DFT results

compound, symmetry, theory, result
C6 Ti5 V1, C2/m, r2SCAN, Ti RMS displacement per axis at 0 K 0.035 Å; V RMS displacement per axis at 0 K 0.039 Å; C RMS displacement per axis at 0 K 0.050 Å
sodalite-type Mg₄P₆N₁₂S, -, r2SCAN, Mg RMS displacement per axis at 0 K 0.052 Å; P RMS displacement per axis at 0 K 0.037 Å; N RMS displacement per axis at 0 K 0.051 Å; S RMS displacement per axis at 0 K 0.050 Å
Ag2 S4 Sn1 Ti1, Pmn2₁, r2SCAN, Ag RMS displacement per axis at 0 K 0.059 Å; Ti RMS displacement per axis at 0 K 0.049 Å; Sn RMS displacement per axis at 0 K 0.053 Å; S RMS displacement per axis at 0 K 0.062 Å
Pt1 S4 Sn1, P2/m, r2SCAN+rVV10, Pt RMS displacement per axis at 0 K 0.029 Å; Sn RMS displacement per axis at 0 K 0.037 Å; S RMS displacement per axis at 0 K 0.048 Å
MgSc2Te4, Fd-3m, r2SCAN+rVV10, Mg RMS displacement per axis at 0 K 0.061 Å; Sc RMS displacement per axis at 0 K 0.052 Å; Te RMS displacement per axis at 0 K 0.041 Å
Co2 Mg1 S4, Fd3̄m, r2SCAN, Mg RMS displacement per axis at 0 K 0.054 Å; Co RMS displacement per axis at 0 K 0.037 Å; S RMS displacement per axis at 0 K 0.046 Å
MgCd2ZnO4, Imma, r2SCAN, Mg RMS displacement per axis at 0 K 0.051 Å; Cd RMS displacement per axis at 0 K 0.035 Å; Zn RMS displacement per axis at 0 K 0.042 Å; O RMS displacement per axis at 0 K 0.057 Å
Cu1 Ni2 O8 P2, P2₁/c, r2SCAN+U, Cu RMS displacement per axis at 0 K 0.042 Å; Ni RMS displacement per axis at 0 K 0.041 Å; P RMS displacement per axis at 0 K 0.038 Å; O RMS displacement per axis at 0 K 0.054 Å
Mn1 O7 P2, P2₁, r2SCAN+U, Mn RMS displacement per axis at 0 K 0.035 Å; P RMS displacement per axis at 0 K 0.039 Å; O RMS displacement per axis at 0 K 0.057 Å
Heusler MgNi₂Sn, -, r2SCAN, Mg RMS displacement per axis at 0 K 0.053 Å; Ni RMS displacement per axis at 0 K 0.049 Å; Sn RMS displacement per axis at 0 K 0.035 Å
Mn1 Se4 Zr1, C2/m, r2SCAN+rVV10, Mn RMS displacement per axis at 0 K 0.045 Å; Zr RMS displacement per axis at 0 K 0.045 Å; Se RMS displacement per axis at 0 K 0.044 Å
C1 O8 Rb3 V1, Cm, r2SCAN, Rb RMS displacement per axis at 0 K 0.054 Å; V RMS displacement per axis at 0 K 0.045 Å; C RMS displacement per axis at 0 K 0.058 Å; O RMS displacement per axis at 0 K 0.069 Å
ordered In₀.₈₇₅Al₀.₁₂₅Sb, F4̄3m, r2SCAN+rVV10, In RMS displacement per axis at 0 K 0.044 Å; Al RMS displacement per axis at 0 K 0.056 Å; Sb RMS displacement per axis at 0 K 0.041 Å
F5 Fe1 K2, C2/m, r2SCAN+U, K RMS displacement per axis at 0 K 0.061 Å; Fe RMS displacement per axis at 0 K 0.042 Å; F RMS displacement per axis at 0 K 0.070 Å
vacancy-ordered double perovskite Cs₂TeBr₆, -, r2SCAN+rVV10, Cs RMS displacement per axis at 0 K 0.053 Å; Te RMS displacement per axis at 0 K 0.040 Å; Br RMS displacement per axis at 0 K 0.057 Å
C3 F1 La2 Na1 O9, P6̄m2, r2SCAN, Na RMS displacement per axis at 0 K 0.067 Å; La RMS displacement per axis at 0 K 0.033 Å; C RMS displacement per axis at 0 K 0.052 Å; O RMS displacement per axis at 0 K 0.063 Å; F RMS displacement per axis at 0 K 0.074 Å
MgZnGe2O6, C2/c, r2SCAN, Mg RMS displacement per axis at 0 K 0.050 Å; Zn RMS displacement per axis at 0 K 0.044 Å; Ge RMS displacement per axis at 0 K 0.035 Å; O RMS displacement per axis at 0 K 0.054 Å
La3 O7 Sb1, Cmcm, r2SCAN, La RMS displacement per axis at 0 K 0.033 Å; Sb RMS displacement per axis at 0 K 0.029 Å; O RMS displacement per axis at 0 K 0.059 Å
ZrCuSiAs-type LaZnAsO, P4/nmm, r2SCAN, La RMS displacement per axis at 0 K 0.034 Å; Zn RMS displacement per axis at 0 K 0.048 Å; As RMS displacement per axis at 0 K 0.042 Å; O RMS displacement per axis at 0 K 0.057 Å
Lu1 Mo1 O4, C2/c, r2SCAN+U, Lu RMS displacement per axis at 0 K 0.030 Å; Mo RMS displacement per axis at 0 K 0.031 Å; O RMS displacement per axis at 0 K 0.054 Å
As1 Br3 Ca3, Pm3̄m, r2SCAN+rVV10, Ca RMS displacement per axis at 0 K 0.053 Å; As RMS displacement per axis at 0 K 0.042 Å; Br RMS displacement per axis at 0 K 0.057 Å
Cd1 Ga1 Sb1 Se1, R3m, r2SCAN+rVV10, Cd RMS displacement per axis at 0 K 0.047 Å; Ga RMS displacement per axis at 0 K 0.045 Å; Sb RMS displacement per axis at 0 K 0.039 Å; Se RMS displacement per axis at 0 K 0.045 Å
Nb1 O12 Sc6, R3̄, r2SCAN, Sc RMS displacement per axis at 0 K 0.045 Å; Nb RMS displacement per axis at 0 K 0.039 Å; O RMS displacement per axis at 0 K 0.058 Å
Cu4CrSe4, I-42m, r2SCAN, Cu RMS displacement per axis at 0 K 0.052 Å; Cr RMS displacement per axis at 0 K 0.044 Å; Se RMS displacement per axis at 0 K 0.044 Å
D03 Fe₃Co, Fm3̄m, r2SCAN, Fe RMS displacement per axis at 0 K 0.038 Å; Co RMS displacement per axis at 0 K 0.037 Å
Al1 Si2 Y2, Immm, r2SCAN, Y RMS displacement per axis at 0 K 0.037 Å; Al RMS displacement per axis at 0 K 0.055 Å; Si RMS displacement per axis at 0 K 0.050 Å
As2 Mg4 O1, I4/mmm, r2SCAN, Mg RMS displacement per axis at 0 K 0.061 Å; As RMS displacement per axis at 0 K 0.041 Å; O RMS displacement per axis at 0 K 0.062 Å
tsumoite (BiTe), -, r2SCAN+rVV10, Bi RMS displacement per axis at 0 K 0.039 Å; Te RMS displacement per axis at 0 K 0.041 Å
Ga3 Ti2, P4/m, r2SCAN, Ti RMS displacement per axis at 0 K 0.041 Å; Ga RMS displacement per axis at 0 K 0.041 Å
LaScSb, I4/mmm, r2SCAN+rVV10, La RMS displacement per axis at 0 K 0.037 Å; Sc RMS displacement per axis at 0 K 0.051 Å; Sb RMS displacement per axis at 0 K 0.037 Å
Au1 N1 Sr2, R3̄m, r2SCAN, Sr RMS displacement per axis at 0 K 0.043 Å; Au RMS displacement per axis at 0 K 0.052 Å; N RMS displacement per axis at 0 K 0.066 Å
S3 Sr1, P4̄2₁m, r2SCAN, Sr RMS displacement per axis at 0 K 0.049 Å; S RMS displacement per axis at 0 K 0.056 Å